We ran r2SCAN+rVV10 on RbF·2H2O (Pmc21) and found that its electric field gradient (EFG) V_zz at rubidium nuclei is -2.07 ×10²¹ V/m², its EFG asymmetry parameter η at the Rb site is 0.47, its magnitude of C_Q(Rb) is 6.69 MHz, its maximum rubidium nuclear quadrupole resonance (NQR) frequency is 3.47 MHz, its electric field gradient (EFG) V_zz at fluorine nuclei is 1.28 ×10²¹ V/m² and its EFG asymmetry parameter η at the F site is 0.57.
We ran r2SCAN on ZrPt7Si2 (I4/mmm) and found that its electric field gradient (EFG) V_zz at zirconium nuclei is -0.69 ×10²¹ V/m², its EFG asymmetry parameter η at the Zr site is 0.00, its magnitude of C_Q(Zr) is 2.95 MHz, its maximum zirconium nuclear quadrupole resonance (NQR) frequency is 0.884 MHz and its EFG asymmetry parameter η at the Si site is 0.00.
When Ca₂Pd₂Y (P4/mbm) is calculated with r2SCAN, the electric field gradient (EFG) V_zz at palladium nuclei is -8.80 ×10²¹ V/m², the EFG asymmetry parameter η at the Pd site is 0.93, the magnitude of C_Q(Pd) is 140 MHz and the maximum palladium nuclear quadrupole resonance (NQR) frequency is 37.6 MHz.
When Bi₂CaO₈Te (Cmmm) is calculated with r2SCAN, the electric field gradient (EFG) V_zz at calcium nuclei is 5.64 ×10²¹ V/m², the EFG asymmetry parameter η at the Ca site is 0.36, the magnitude of C_Q(Ca) is 5.57 MHz, the maximum calcium nuclear quadrupole resonance (NQR) frequency is 1.18 MHz, the electric field gradient (EFG) V_zz at bismuth nuclei is -19.9 ×10²¹ V/m² and the EFG asymmetry parameter η at the Bi site is 0.03.
We ran r2SCAN+U on MgNi4O8 (R-3m) and found that its electric field gradient (EFG) V_zz at magnesium nuclei is -1.43 ×10²¹ V/m², its EFG asymmetry parameter η at the Mg site is 0.00, its magnitude of C_Q(Mg) is 6.86 MHz and its maximum magnesium nuclear quadrupole resonance (NQR) frequency is 2.06 MHz.
When Cl₆KPbTi (Cc) is calculated with r2SCAN+U+rVV10, the electric field gradient (EFG) V_zz at titanium nuclei is 7.15 ×10²¹ V/m², the EFG asymmetry parameter η at the Ti site is 0.18, the magnitude of C_Q(Ti) is 42.7 MHz and the maximum titanium nuclear quadrupole resonance (NQR) frequency is 9.12 MHz.
We ran r2SCAN+rVV10 on C₇H₄ONBr (P2₁) and found that its electric field gradient (EFG) V_zz at oxygen nuclei is 16.0 ×10²¹ V/m², its EFG asymmetry parameter η at the O site is 0.03, its magnitude of C_Q(O) is 9.91 MHz, its maximum oxygen nuclear quadrupole resonance (NQR) frequency is 2.97 MHz, its electric field gradient (EFG) V_zz at nitrogen nuclei is 12.4 ×10²¹ V/m² and its EFG asymmetry parameter η at the N site is 0.48.
We ran r2SCAN on VPt6Ga (P4/mmm) and found that its electric field gradient (EFG) V_zz at vanadium nuclei is -2.79 ×10²¹ V/m², its EFG asymmetry parameter η at the V site is 0.00, its magnitude of C_Q(V) is 3.51 MHz, its maximum vanadium nuclear quadrupole resonance (NQR) frequency is 0.752 MHz, its electric field gradient (EFG) V_zz at gallium nuclei is 0.43 ×10²¹ V/m² and its EFG asymmetry parameter η at the Ga site is 0.00.